First-principles data

| Compound | Symmetry | System | Functional | Result |
|---|---|---|---|---|
| orthorhombic PtSn2 | Pnnm, no. 58 | - | r2SCAN meta-GGA | calculated band gap with spin-orbit coupling 0.00 eV |
| interface of Si1−xGex (x = 0.5) with Si1−xGex (x = 0.375) on a (001) Si0.5Ge0.5 substrate | - | - | HSE06 with spin–orbit coupling | electron barrier from the first layer into the second -0.126 eV; hole barrier from the first layer into the second 0.078 eV; calculated first layer's gap 0.968 eV; calculated second layer's gap 0.920 eV |
| VP2 | C2/m | -1.6% uniaxial strain along [001] | PET-MAD-S 1.6 (machine-learned potential) | lowest optical phonon at the zone centre (negative if imaginary) 208.3 cm⁻¹ |
| interface between WP2 and InAlP2(110) | - | - | r2SCAN meta-GGA | interface energy 1.27 J/m² |